ordered Mg₀.₈Zn₀.₂O (space group #87) by vdW-DF3-opt2 (remark: doubtful) => harmonic average of the effective mass of holes over crystal directions 2.390 m0
C₃H₃BrO₂ (space group #36), 4 GPa by r2SCAN+rVV10 => harmonic average of the effective mass of holes over crystal directions 2.969 m0, median energy of optical excitations 8.735 eV
LaY₂Sc₃O₉ (space group #8) by DFT (PBEsol) (remark: doubtful) => harmonic average of the effective mass of holes over crystal directions 4.992 m0
BeAs₂ (space group #15), 4 GPa by revTPSS => harmonic average of the effective mass of holes over crystal directions 0.174 m0
K₂HfCl₄Br₂ (space group #87) by DFT (PBEsol) (remark: doubtful) => harmonic average of the effective mass of holes over crystal directions 2.019 m0
Y₃Al₃In₂N₈ (space group #10), cell parameters taken from Y₃Sc₃In₂N₈ by LAK => harmonic average of the effective mass of holes over crystal directions 0.704 m0
ordered Ga₀.₇₅Al₀.₂₅P₀.₇₅Sb₀.₂₅ (space group #160) by r2SCAN meta-GGA => harmonic average of the effective mass of holes over crystal directions 0.210 m0, highest zone-center phonon frequency of the computed cell 405.8 cm⁻¹
ZrMnO₄ (space group #14) by DFT (PBEsol) => harmonic average of the effective mass of holes over crystal directions 2.326 m0, largest atomic spin magnetic moment 2.617 Bohr magnetons
GaAl₆Sb₇ (space group #119) by r2SCAN+rVV10 => harmonic average of the effective mass of holes over crystal directions 0.225 m0
Pb₃Mg₂S₅ (space group #139) by r2SCAN meta-GGA => harmonic average of the effective mass of holes over crystal directions 0.235 m0
Sc₂YAl₂N₅ (space group #160) by EV93 => harmonic average of the effective mass of holes over crystal directions 0.425 m0
Ba4Sn3GeO12 (space group P1) by HSE06 hybrid DFT => harmonic average of the effective mass of holes over crystal directions 3.773 m0
CaPb₂Br₆ (space group #166) by r2SCAN+rVV10 (remark: doubtful) => harmonic average of the effective mass of holes over crystal directions 1.205 m0
Li₂NaAuO (space group #123) by DFT (PBEsol) => harmonic average of the effective mass of holes over crystal directions 0.339 m0, modulus of rigidity (Hill average) 26.31 GPa, VRH-averaged elastic modulus E 66.39 GPa, C11 77.83 GPa, C12 53.26 GPa
Sr2PbO4 (space group Cmce) by PBEsol+D3(BJ) (remark: doubtful) => harmonic average of the effective mass of holes over crystal directions 0.831 m0
SrSn3Ti4O12 (space group Amm2) by DFT (PBEsol) (remark: doubtful) => harmonic average of the effective mass of holes over crystal directions 0.744 m0